According to r²SCAN with HSE06 band edges, interstitial H in Bi2CuSbO6 [P21/c] (in the growth that favours it most) has an energy of defect formation with the Fermi level at the gap centre of 0.77 eV.
According to r²SCAN with HSE06 band edges, S on P's site in AlGeP [P3m1] (site 1b at 1/3 2/3 0.08, in the growth that favours it most) (remark: further charges may be stable) has an energy of defect formation with the Fermi level at the gap centre of 0.70 eV.